Computed values

Formula  Space group  Method  Result
orthorhombic Ba2 Sn3 Zn2  Cmcm  r2SCAN meta-GGA  average QTAIM atomic volume of Ba 28.6 Å^3; average QTAIM atomic volume of Zn 21.0 Å^3; average QTAIM atomic volume of Sn 35.5 Å^3
alpha-PbO2  Pbcn  r2SCAN meta-GGA  average QTAIM atomic volume of Pb 13.9 Å^3; average QTAIM atomic volume of O 13.6 Å^3
monoclinic Li3 Mg2 O6 Pd1  C2/m  r2SCAN meta-GGA  average QTAIM atomic volume of Li 3.0 Å^3; average QTAIM atomic volume of Mg 4.4 Å^3; average QTAIM atomic volume of Pd 10.3 Å^3; average QTAIM atomic volume of O 13.5 Å^3
monoclinic La5 Si2  C2/c  r2SCAN meta-GGA  average QTAIM atomic volume of La 31.3 Å^3; average QTAIM atomic volume of Si 34.3 Å^3
monoclinic Ba2 Ga1 Ge1 P1  P2<sub>1</sub>/m  r2SCAN+rVV10  average QTAIM atomic volume of Ba 30.4 Å^3; average QTAIM atomic volume of Ga 23.1 Å^3; average QTAIM atomic volume of Ge 41.8 Å^3; average QTAIM atomic volume of P 34.3 Å^3
hexagonal Al3 Ir1 Sc3 Si2  P-62m  r2SCAN meta-GGA  average QTAIM atomic volume of Sc 11.3 Å^3; average QTAIM atomic volume of Ir 36.8 Å^3; average QTAIM atomic volume of Al 8.0 Å^3; average QTAIM atomic volume of Si 29.4 Å^3
monoclinic Ag2 Rb2 S4 Si1  C2/c  r2SCAN+rVV10  average QTAIM atomic volume of Rb 27.3 Å^3; average QTAIM atomic volume of Ag 22.9 Å^3; average QTAIM atomic volume of Si 5.8 Å^3; average QTAIM atomic volume of S 30.4 Å^3
trigonal Al1 Hf2 Pd4 Zn1  P-3m1  r2SCAN meta-GGA  average QTAIM atomic volume of Hf 14.1 Å^3; average QTAIM atomic volume of Pd 21.1 Å^3; average QTAIM atomic volume of Zn 13.4 Å^3; average QTAIM atomic volume of Al 8.2 Å^3
hexagonal Au2 Ga3 Sc3  P-62m  r2SCAN meta-GGA  average QTAIM atomic volume of Sc 11.2 Å^3; average QTAIM atomic volume of Au 26.0 Å^3; average QTAIM atomic volume of Ga 22.0 Å^3
triclinic H1 Na1 O7 P2 Zn1  P-1  r2SCAN meta-GGA  average QTAIM atomic volume of Na 8.9 Å^3; average QTAIM atomic volume of Zn 8.9 Å^3; average QTAIM atomic volume of H 1.1 Å^3; average QTAIM atomic volume of P 2.8 Å^3; average QTAIM atomic volume of O 14.9 Å^3
hexagonal Ga1 Mn1 Pt1  P-62m  r2SCAN meta-GGA  average QTAIM atomic volume of Mn 11.2 Å^3; average QTAIM atomic volume of Pt 21.0 Å^3; average QTAIM atomic volume of Ga 13.2 Å^3
monoclinic Ac2 Ca1 Np1 O6  P2<sub>1</sub>/c  r2SCAN+U  average QTAIM atomic volume of Ca 11.5 Å^3; average QTAIM atomic volume of Ac 22.3 Å^3; average QTAIM atomic volume of Np 16.1 Å^3; average QTAIM atomic volume of O 15.4 Å^3
LiAgPu2Se4  P2/m  r2SCAN meta-GGA  average QTAIM atomic volume of Li 4.2 Å^3; average QTAIM atomic volume of Ag 20.2 Å^3; average QTAIM atomic volume of Pu 21.4 Å^3; average QTAIM atomic volume of Se 32.6 Å^3
tetragonal N1 Sn1 Sr1  P4/nmm  r2SCAN meta-GGA  average QTAIM atomic volume of Sr 18.4 Å^3; average QTAIM atomic volume of Sn 25.1 Å^3; average QTAIM atomic volume of N 20.1 Å^3
Ta4MoSe10  R3m  r2SCAN+rVV10  average QTAIM atomic volume of Ta 13.8 Å^3; average QTAIM atomic volume of Mo 14.5 Å^3; average QTAIM atomic volume of Se 26.0 Å^3
tetragonal Cu1 Ga3 La4  P4/mmm  r2SCAN meta-GGA  average QTAIM atomic volume of La 24.6 Å^3; average QTAIM atomic volume of Cu 24.5 Å^3; average QTAIM atomic volume of Ga 28.8 Å^3
rhombohedral Ca3 Mg1 Sc3 Se8  R-3m  r2SCAN meta-GGA  average QTAIM atomic volume of Ca 13.6 Å^3; average QTAIM atomic volume of Mg 6.0 Å^3; average QTAIM atomic volume of Sc 11.2 Å^3; average QTAIM atomic volume of Se 34.9 Å^3
Y4In3Te8  C2/m  r2SCAN+rVV10  average QTAIM atomic volume of Y 17.1 Å^3; average QTAIM atomic volume of In 24.4 Å^3; average QTAIM atomic volume of Te 43.7 Å^3
trigonal Ca1 H8 Mg2 Mn1  P-3m1  r2SCAN meta-GGA  average QTAIM atomic volume of Ca 13.9 Å^3; average QTAIM atomic volume of Mg 5.5 Å^3; average QTAIM atomic volume of Mn 11.3 Å^3; average QTAIM atomic volume of H 9.1 Å^3
trigonal Al8 Sc3 Y1  P3m1  r2SCAN meta-GGA  average QTAIM atomic volume of Y 16.5 Å^3; average QTAIM atomic volume of Sc 13.0 Å^3; average QTAIM atomic volume of Al 20.9 Å^3
orthorhombic Ge3 Ni2 Sc3  Cmcm  r2SCAN meta-GGA  average QTAIM atomic volume of Sc 11.4 Å^3; average QTAIM atomic volume of Ni 16.3 Å^3; average QTAIM atomic volume of Ge 21.5 Å^3
rhombohedral Pt1 Rh1 Te6  R-3  r2SCAN+rVV10  average QTAIM atomic volume of Pt 21.1 Å^3; average QTAIM atomic volume of Rh 17.9 Å^3; average QTAIM atomic volume of Te 27.0 Å^3
B20 RhGe  P2<sub>1</sub>3  r2SCAN meta-GGA  average QTAIM atomic volume of Rh 16.0 Å^3; average QTAIM atomic volume of Ge 13.5 Å^3
monoclinic C<sub>4</sub>H<sub>6</sub>N<sub>4</sub>  C2/c  r2SCAN+rVV10  average QTAIM atomic volume of C 9.0 Å^3; average QTAIM atomic volume of H 3.9 Å^3; average QTAIM atomic volume of N 14.5 Å^3
triclinic C2 Er7 I12 N1  P-1  r2SCAN+rVV10  average QTAIM atomic volume of Er 15.9 Å^3; average QTAIM atomic volume of C 15.0 Å^3; average QTAIM atomic volume of N 13.9 Å^3; average QTAIM atomic volume of I 47.5 Å^3
orthorhombic Cu1 F8 Na2 Zn1  Cmmm  r2SCAN meta-GGA  average QTAIM atomic volume of Na 7.7 Å^3; average QTAIM atomic volume of Cu 6.9 Å^3; average QTAIM atomic volume of Zn 8.4 Å^3; average QTAIM atomic volume of F 14.8 Å^3
tetragonal Bi1 Cu2 O2 Pr1 S2  P4mm  r2SCAN meta-GGA  average QTAIM atomic volume of Pr 17.4 Å^3; average QTAIM atomic volume of Bi 18.9 Å^3; average QTAIM atomic volume of Cu 12.4 Å^3; average QTAIM atomic volume of O 12.5 Å^3; average QTAIM atomic volume of S 22.3 Å^3
cubic Al4 Hf1 Y1  F-43m  r2SCAN meta-GGA  average QTAIM atomic volume of Y 15.8 Å^3; average QTAIM atomic volume of Hf 19.4 Å^3; average QTAIM atomic volume of Al 19.1 Å^3
orthorhombic Ca2 Ga1 In1 O5  Cmc2<sub>1</sub>  r2SCAN meta-GGA  average QTAIM atomic volume of Ca 11.7 Å^3; average QTAIM atomic volume of In 11.9 Å^3; average QTAIM atomic volume of Ga 8.9 Å^3; average QTAIM atomic volume of O 14.3 Å^3
tetragonal Ag1 As4 Sn5  I4/mmm  r2SCAN meta-GGA  average QTAIM atomic volume of Ag 23.1 Å^3; average QTAIM atomic volume of Sn 22.6 Å^3; average QTAIM atomic volume of As 25.6 Å^3
monoclinic C<sub>9</sub>H<sub>8</sub>N<sub>3</sub>O<sub>5</sub>SV  P2<sub>1</sub>/m  r2SCAN+rVV10  average QTAIM atomic volume of V 7.6 Å^3; average QTAIM atomic volume of C 9.4 Å^3; average QTAIM atomic volume of O 17.1 Å^3; average QTAIM atomic volume of N 12.8 Å^3; average QTAIM atomic volume of H 4.3 Å^3; average QTAIM atomic volume of S 24.1 Å^3
monoclinic C<sub>8</sub>H<sub>5</sub>CoKO<sub>5</sub>  C2/c  r2SCAN+rVV10  average QTAIM atomic volume of K 20.4 Å^3; average QTAIM atomic volume of Co 9.3 Å^3; average QTAIM atomic volume of H 5.9 Å^3; average QTAIM atomic volume of C 9.6 Å^3; average QTAIM atomic volume of O 15.0 Å^3